| compound | symmetry | functional | superconducting temperature at other mu star (0.10) [K] | superconducting temperature at other mu star (0.16) [K] |
|---|---|---|---|---|
| SrNiGe3 | I4mm | r²SCAN | 0.88 | 0.14 |
| CrTa2B2 | P4/mbm, No. 127 | PBEsol + SOC | 0.00 | 0.00 |
| niobium tin carbide MAX phase | P63/mmc, No. 194 | r²SCAN | 2.1 | 0.53 |
| Al4NiYGe2 | R-3m, No. 166 | r²SCAN | 0.00 | 0.00 |